Simulation summary

Within DFT (PBEsol), Zr3CN2 (Immm) is found to have a unit-cell volume (Z = 2) of 145.4 Å³. tetragonal MoWC (No. 109) was studied in DFT (PBEsol), where its volume of the unit cell equals 145.5 Å³, its number of formula units Z equals 4 and its volume per atom equals 12.13 Å³. Within hybrid DFT (HSE06), Ti2NiGa (P4/mmm) is found to have a unit cell volume (4 atoms) of 56.97 Å³ and a volume per atom of 14.24 Å³. monoclinic Ga₃AlP₂Sb₂ (No. 5) was studied in DFT (r2SCAN), where its unit cell volume equals 387.9 Å³, its number of formula units Z equals 2 and its volume per atom equals 24.25 Å³.